crystal  symmetry  functional  electron effective mass parallel to the layers [m₀]  electron density-of-states effective mass [m₀]  conduction band effective density of states N$_{c}$ at room temperature [cm^-3]  energy separation to the next conduction band [eV]  hole mass [m₀]  effective hole mass in the layer plane [m₀]
FeAlH$_{3}$  Cmcm  r²SCAN+rVV10  0.55  2.3  8.6e+19  0.10  0.41  0.28